Computed values

crystal & space group & method & result \\
\hline
alpha-SnSe & Pnma & r2SCAN+rVV10 & unit cell volume (Z = 4) 219.0 Å³ \\
monoclinic Pt$_{7}$Ta & C2/m & DFT-r2SCAN & volume of the conventional unit cell (Z = 2) 248.0 Å³ \\
monoclinic CoFePd$_{4}$ & Cm & DFT-PBEsol & conventional cell volume 162.5 Å³; number of atoms in the cell 12; volume per atom 13.54 Å³ \\
cubic RuTa$_{15}$ & Pm$\bar{3}$m & PET-OMat-S (machine-learned potential) & unit cell volume 286.9 Å³; number of atoms in the cell 16 \\
SrZrCu2 & P4/mmm & r2SCAN+SOC & unit-cell volume 84.62 Å³; number of formula units Z 1 \\
tetragonal Al$_{6}$Pt$_{4}$RhRu & I4/mmm & DFT-HSE06 & unit-cell volume 336.1 Å³; number of formula units Z 2 \\
monoclinic InMgN$_{3}$Zr & P2$_{1}$/m & DFT-r2SCAN & unit-cell volume (Z = 8) 569.3 Å³ \\
tetragonal Ga$_{2}$MoZr$_{2}$ & P4/mbm & PET-OMAD-S (machine-learned potential) & cell volume 176.3 Å³; number of formula units Z 2 \\
C9H11NO3 & P1 & optPBE-vdW & volume of the conventional unit cell (24 atoms) 222.3 Å³ \\
Sc3Pd2Ga4 & C2/m & DFT-r2SCAN & volume of the conventional unit cell 311.8 Å³; number of atoms in the cell 18 \\
orthorhombic HO$_{3}$V & Pnma & r2SCAN+rVV10 & cell volume V 216.8 Å³; number of formula units Z 4 \\
orthorhombic C$_{2}$CoLu & Amm2 & optB88-vdW & unit-cell volume (8 atoms) 91.44 Å³ \\